Crystal; Symmetry; Method; Remark; Result
cadmium diphosphide; P63/mmc, no. 194; optB88-vdW; -; "cell volume V 135.2 Å³; number of atoms in the cell 6"
TlCuSe; Pnma, no. 62; DFT-r2SCAN; -; "unit-cell volume (12 atoms) 284.0 Å³; volume per atom 23.67 Å³"
C28H14I2N4; P-1, no. 2; PET-MAD-S 1.6+D3(BJ) (machine-learned potential); doubtful: it relaxed to a cell whose proportions differ from the given one's by over 8%; "unit cell volume 551.7 Å³; number of formula units Z 1"
Sr2TiSnO6; P4/mmm, no. 123; LDA+U; -; "cell volume (10 atoms) 124.6 Å³; volume per atom 12.46 Å³"
alpha-molybdenum diboride; -; DFT-r2SCAN; -; "unit-cell volume 26.22 Å³; number of atoms in the cell 3; volume per atom 8.740 Å³"
InGa3PSb3; P3m1, no. 156; PET-OMat-S (machine-learned potential); -; "cell volume (8 atoms) 234.2 Å³; volume per atom 29.27 Å³"
CaZr4N5; I4/m; DFT-HSE06; -; "conventional cell volume 243.7 Å³; number of atoms in the cell 20"
SrMnSbF; P4/nmm, no. 129; DFT-PBEsol; -; conventional cell volume (8 atoms) 166.0 Å³